Within r²SCAN+rVV10, P2 S6 Sn1 in R3 is found to have a unit cell volume (hexagonal axes) of 610.7 Å³, a number of formula units Z of 3 and a volume per atom of 22.62 Å³.

Within DFT (LDA), Bi2 S6 Sb1 Sc1 in P1 is found to have a cell volume V (20 atoms) of 498.6 Å³ and a volume per atom of 24.93 Å³.